## LaYPtGe (space group Amm2)
PET-MAD-S 1.6 (machine-learned potential) results
cell volume: 196.3 Å³
number of formula units Z: 2

## NaAg$_3$Cl$_4$ (space group P$\bar{4}$3m)
r²SCAN+D3(BJ) results
cell volume: 215.5 Å³
number of atoms in the cell: 8

## CuZnInSe$_3$ (space group Cm)
r2SCAN results
cell volume (Z = 2): 287.4 Å³

## Mg2SbSeI5 (space group Cm)
rev-vdW-DF2 results
cell volume (18 atoms): 618.8 Å³

## K$_2$S$_3$ (space group Cmc2$_1$)
r²SCAN+rVV10 results
cell volume (Z = 4): 526.8 Å³

## AuCu2PSe4 (space group I-42m)
r²SCAN+SOC results
cell volume: 344.9 Å³
number of formula units Z: 2
volume per atom: 21.56 Å³

## TaAsP (space group P2/c)
PET-MAD-S 1.6 (machine-learned potential) results
cell volume (Z = 8): 408.1 Å³

## GaInO$_3$ (space group R3)
PBEsol results
cell volume (hexagonal axes): 347.1 Å³
number of formula units Z: 6

## Ag$_5$Sn (space group R32)
MACE-MPA-0 (machine-learned potential) results
cell volume (hexagonal axes): 341.3 Å³
number of formula units Z: 3
volume per atom: 18.96 Å³

## K4ZnAs2 (space group R-3m)
PBE results
cell volume (hexagonal axes): 787.5 Å³
number of formula units Z: 3
volume per atom: 37.50 Å³

## CaFe$_4$O$_7$ (space group C2/c)
PBE+U results
cell volume (48 atoms): 708.5 Å³

## Ba$_2$Mn$_2$PO$_3$F$_7$ (space group P2$_1$/c)
r²SCAN+U results
cell volume: 893.4 Å³
number of atoms in the cell: 60

## Ca$_2$CdAs$_2$ (space group Cmc2$_1$)
HSE06 results
cell volume (Z = 4): 513.6 Å³
volume per atom: 25.68 Å³

## Na$_2$HgTe$_2$ (space group Ibam)
r²SCAN+rVV10 results
cell volume: 609.6 Å³
number of formula units Z: 4

## Ge2ON2 (space group Cc)
r2SCAN results
cell volume (Z = 4): 261.8 Å³

## alpha-GaPO$_4$
HSE06 results
cell volume: 239.9 Å³
number of formula units Z: 3

## C$_7$H$_6$N$_2$ (space group P2$_1$)
r²SCAN+D3(BJ) results
cell volume (30 atoms): 277.5 Å³

## PbLaAlO4 (space group I4mm)
PBEsol results
cell volume (Z = 2): 178.8 Å³

## MoSn$_2$ (space group P6$_2$22)
r2SCAN results
cell volume: 375.6 Å³
number of atoms in the cell: 18
volume per atom: 20.87 Å³

## AlSiCN (space group P3m1)
r²SCAN+rVV10 results
cell volume (Z = 1): 41.40 Å³

## Ca3SSe2 (space group P-6m2)
PBE results
cell volume (Z = 1): 154.1 Å³

## Na$_2$Te$_3$ (space group Immm)
r²SCAN+rVV10 results
cell volume (10 atoms): 303.5 Å³

## Fe3Ni5B4 (space group Pm)
PBE results
cell volume (Z = 1): 107.1 Å³

## Ti$_4$RuAu (space group P4/mmm)
PBEsol results
cell volume (Z = 1): 93.85 Å³